First-principles data

Within PBEsol, Ga2AlSb3 in P3m1 is found to have a bulk modulus B of 53 GPa.

NbMo3 in P4/mmm was studied in r2SCAN, where its bulk modulus B equals 248 GPa.

BaAlGa in P-6m2 was studied in PBEsol, where its bulk modulus B equals 40 GPa.

RhCu4Zn2 in R-3m was studied in r2SCAN, where its bulk modulus B equals 163 GPa.

Mg4Ni3 in C2/m was studied in MACE-MPA-0 (machine-learned potential), where its bulk modulus B equals 68 GPa.

HfNiGe in F-43m was studied in LDA, where its bulk modulus B equals 171 GPa.

Within r2SCAN, palmierite-type Ba3Nb2O8 is found to have a bulk modulus B of 74 GPa.

Within PET-OMAD-S (machine-learned potential), GeC7 in P-43m is found to have a bulk modulus B of 323 GPa.